* K2Mn4SnTe3 (Amm2): r2SCAN cell volume (20 atoms) 593.0 Å³, volume per atom 29.65 Å³